Computed values

orthorhombic NiPd₄Co₃ (Pmm2) was studied in PBEsol, where its unit-cell volume (8 atoms) equals 101.6 Å³.